Q: What does r2SCAN give for InZrTaO$_6$ in P-31c?
A: The calculated direct band gap is 3.64 eV and the calculated band gap with SOC is 3.51 eV.